First-principles data

## Sc-Ru-Hg compound Sc₂RuHg (space group Fm-3m, #225)
DFT (r2SCAN) results
magnetic moment per formula unit: 0.00 μB

## Cs₃CuCl₅ (cesium copper chloride) (space group I422, #97)
r²SCAN+U+rVV10 results
magnetic moment per formula unit: 1.00 μB

## PuI2Cl6 (space group C2/c)
r²SCAN+rVV10 results
magnetic moment per formula unit: 4.01 μB

## SrGeF₄ (space group P4/nmm, #129)
r²SCAN+rVV10 results
magnetic moment per formula unit: 0.00 μB

## SbTe (space group P-3m1, #164)
rev-vdW-DF2 results
magnetic moment per formula unit: 0.00 μB

## V-Cr-Mn compound V₅Cr₄Mn (space group P4/mmm, #123)
DFT (r2SCAN) results
magnetic moment per formula unit: 2.83 μB

## TlCuSc2Se4 (space group R3m)
DFT (r2SCAN) results
magnetic moment per formula unit: 0.00 μB

## Sc-Fe-Ru compound Sc₆Fe₂Ru (space group Immm, #71)
DFT (r2SCAN) results
magnetic moment per formula unit: 0.00 μB

## Fe₂CoCuB₄ (iron cobalt copper boride) (space group Imm2, #44)
DFT-PBEsol results
remark: another spin order may be lower
magnetic moment per formula unit: 1.49 μB

## Cs₂ZrTe₃ (cesium zirconium telluride) (space group C2/m, #12)
DFT-PBE results
magnetic moment per formula unit: 0.00 μB

## Au-Co-Pt-Sn compound AuCoPtSn (space group F-43m, #216)
DFT (LDA) results
remark: another spin order may be lower
magnetic moment per formula unit: 1.50 μB

## CaVSiO4 (space group Pnma)
DFT (r2SCAN) results
magnetic moment per formula unit: 0.00 μB

## Mn2Te3 (space group P63/mcm)
DFT-PBEsol results
magnetic moment per formula unit: 6.10 μB

## Ba₂CaGe₂N₂ (space group P2₁/m, #11)
DFT (r2SCAN) results
magnetic moment per formula unit: 0.00 μB

## Gd₈O₅N₄H₂ (space group R3m, #160)
DFT (r2SCAN) results
remark: the magnetic order is undecided
magnetic moment per formula unit: 0.00 μB

## MgGa₂ZrN₄ (magnesium gallium zirconium nitride) (space group R3m, #160)
DFT-PBEsol results
magnetic moment per formula unit: 0.00 μB

## beryllium aluminum oxide (space group Imma, #74)
DFT (r2SCAN) results
magnetic moment per formula unit: 0.00 μB

## MnRh2In4 (space group P4/mmm)
BLYP results
magnetic moment per formula unit: 0.00 μB

## CoCr2TiO6 (space group R3)
r²SCAN+U results
magnetic moment per formula unit: 3.0 μB

## Na3Ba2NbP4 (space group P-3m1)
hybrid DFT (HSE06) results
magnetic moment per formula unit: 0.00 μB

## Ni₂VSb (nickel vanadium antimonide) (space group Fm-3m, #225)
AM05 results
remark: another spin order may be lower
magnetic moment per formula unit: 1.54 μB

## MnRhNiGe (manganese rhodium nickel germanide) (space group F-43m, #216)
DFT-PBEsol results
magnetic moment per formula unit: 4.07 μB

## Ti-Co-Al compound Ti₅Co₄Al (space group P4/mmm, #123)
WC results
remark: doubtful
magnetic moment per formula unit: 2.23 μB

## Cr2CoP3 (space group Pnma)
DFT (r2SCAN) results
magnetic moment per formula unit: 0.00 μB